Q: What does DFT-r2SCAN give for Y3Pd12Cu in P4/mmm, no. 123?
A: The density of states at the Fermi level is 0.71 per eV per atom.

Q: What does r2SCAN+rVV10 give for a (213)-oriented surface of kesterite copper magnesium tin sulfide (remark: may be polar)?
A: The surface energy σ is 0.72 J/m^2.

Q: What does r2SCAN + SOC give for Ti3Fe8Al in P3m1, no. 156?
A: The spin-only saturation magnetization μ₀M_s is 1.04 T.

Task: estimate the r2SCAN + SOC result for conduction electrons in CdC2O4·3H2O in P-1, no. 2 (remark: The electrons are so heavy that they may hop rather than move in bands, which the calculation assumes).
Answer: absolute Seebeck coefficient S(T = 900 K) at doping level N = 1e+18 cm⁻³ -805 μV K⁻¹, absolute Seebeck coefficient S(T = 900 K) at doping level N = 1e+19 cm⁻³ -607 μV K⁻¹, absolute Seebeck coefficient S(T = 900 K) at doping level N = 1e+20 cm⁻³ -408 μV K⁻¹ and absolute Seebeck coefficient S(T = 900 K) at doping level N = 1e+21 cm⁻³ -206 μV K⁻¹

Task: estimate the DFT-r2SCAN result for SrPd2Ga5 in Immm, no. 71.
Answer: magnetic moment per atom 0.00 Bohr magnetons per atom

Task: estimate the DFT-r2SCAN result for BaSiTeO6 in P-31c, no. 163 (at 600 kelvin).
Answer: ω at 50% κph accumulation (100 nm grains) 94 cm^-1 and ω at 90% κph accumulation (100 nm grains) 307 cm^-1

Q: What does DFT-HSE06 give for KLa2GaSe5 in I4/mcm, no. 140?
A: The calculated direct band gap is 1.20 eV, the calculated band gap with SOC is 1.20 eV, the D_calc is 5.18 g/cc and the ΔE vs. competing phases is 73 meV/atom.

Task: estimate the DFT-r2SCAN result for YCr2Si2 in I4/mmm, no. 139.
Answer: interband ε2 at 3 eV 18 and interband ε2 at 5 eV 7.4

Task: estimate the DFT-r2SCAN result for Mg2NiO3 in C2/m, no. 12.
Answer: bulk modulus 182 GPa

Task: estimate the DFT-r2SCAN result for Cu3Au-type Mn3Rh.
Answer: magnetic moment on the rhodium atom 0.25 Bohr magnetons

Task: estimate the DFT-r2SCAN result for NaBe4SbO7 in P63mc, no. 186.
Answer: piezoelectric stress coefficient e33 maximized over crystal orientation 0.26 C/m², maximum d33 over all directions 0.9 pC/N, maximum shear piezoelectric charge constant 1.3 pC/N, hydrostatic piezoelectric strain coefficient (magnitude) 0.0 pC/N, effective g33 along the optimum direction 10.4 mV m/N and max. thickness-mode k² 0.2 %

Q: What does DFT-r2SCAN give for Mg2Pd3In in P-3m1, no. 164?
A: The absorption cross section per unit volume of a small sphere in water from 400 to 700 nm is 39 μm²/μm³ and the absorption cross section per unit volume of a small sphere in water from 700 to 1350 nm is 1.9 μm²/μm³.